Q: What does r2SCAN give for KLuS₃Zn in Cmcm?
A: The electron effective mass along a is 0.29 m_0, the c-axis electron effective mass is 1.3 m_0 and the electron effective mass along the b axis is 1.4 m_0.

Experimentally, ZnSeO3 (phase not stated) has a formation enthalpy of -155.9 kcal/mol (298 K).
Task: estimate the BEEF-vdW result for ZnSeO3 in Pbca.
Answer: formation energy -1.07 eV atom⁻¹

Q: What does r2SCAN give for the (001) surface of VZn₃ in P4/mmm (outermost layer VZn, subsurface 2 Zn and, on the other side, outermost layer 2 Zn, subsurface VZn)?
A: The average surface formation energy is 1.57 J/m2 and the average isotropic surface stress (positive = tensile) is 0.6 N/m.

Task: estimate the r2SCAN result for GaPS₃Se in P1.
Answer: lattice vibrational free energy at 50 K 45 meV/atom, lattice vibrational free energy at 100 K 42 meV/atom, lattice vibrational free energy at 200 K 26 meV/atom, lattice vibrational free energy at 600 K -117 meV/atom and lattice vibrational free energy at 1000 K -330 meV/atom

Task: estimate the r2SCAN result for Nd3NiAlS7 in P63.
Answer: √⟨u²⟩ per Cartesian component for Nd at 298 K 0.091 angstrom, √⟨u²⟩ per Cartesian component for Ni at 298 K 0.095 angstrom, √⟨u²⟩ per Cartesian component for Al at 298 K 0.089 angstrom and √⟨u²⟩ per Cartesian component for S at 298 K 0.092 angstrom

Task: estimate the HSE06 result for IrSn₈Zn₃ in Pm3̄m.
Answer: formation energy 0.04 eV atom⁻¹

Q: What does optB86b-vdW give for Mn2RuSi in Pmmm (remark: doubtful: it includes the strain energy of another functional's geometry)?
A: The formation energy is -0.30 eV atom⁻¹.

Q: What does r2SCAN+rVV10 give for As₃Mg₄SbSr₂ in P3̄m1?
A: The atomic volume is 26.1 A^3/atom.

As measured, AlPO4 (phase not stated) has a bulk modulus of 36 GPa.
Q: What does r2SCAN give for moganite-type aluminum phosphate in P2/c?
A: The pressure derivative of the band gap is 130 meV/GPa, the theoretical change in band gap per unit volumetric strain is -2.92 eV, the theoretical rate of change of the minimum vertical gap with the natural logarithm of volume is -2.80 eV and the bulk modulus is 22.4 GPa.

Q: What does r2SCAN give for Ruddlesden–Popper Sr3V2O7 in I4/mmm?
A: The formation energy is -3.04 eV atom⁻¹.

Task: estimate the r2SCAN+rVV10 result for Au₂GeSe₄Sr in I222.
Answer: magnitude of e²qQ/h at the Ge site 2.47 MHz, maximum germanium nuclear quadrupole resonance (NQR) frequency 0.405 MHz, main component V_zz of the EFG tensor at Se -28.2 ×10²¹ V/m² and η_Q(Se) 0.92

Task: estimate the r2SCAN result for Ni₂RhZr₅ in I4/mcm.
Answer: optical reflectivity R at 450 nm 53 %, optical reflectivity R at 550 nm 55 %, optical reflectivity R at 633 nm 58 % and optical reflectivity R at 650 nm 59 %

In experiments on SiO2 (phase not stated), the band gap is 9.0 eV (indirect).
Task: estimate the HSE06 result for silica (SiO₂) in I4̄2d.
Answer: theoretical band gap 7.71 eV

Q: What does r2SCAN give for NaAlO2 in Pna21?
A: The √⟨u²⟩ per Cartesian component for Na at 0 K is 0.064 angstrom, the √⟨u²⟩ per Cartesian component for Al at 0 K is 0.044 angstrom and the √⟨u²⟩ per Cartesian component for O at 0 K is 0.057 angstrom.

Q: What does r2SCAN+SOC give for Bi₂PbSe₂Te₂ in R3̄m?
A: The VB spin splitting is 0.00 meV, the linear-in-k valence-band spin-splitting parameter is 0.00 eV Å, the SOC-induced conduction-band spin splitting is 0.00 meV and the conduction-band spin-splitting coefficient α is 0.00 eV Å.

Task: estimate the r2SCAN result for Al₂Ru₃Ta in P4/mmm.
Answer: mean interband ε″ (800–2500 nm) 7.5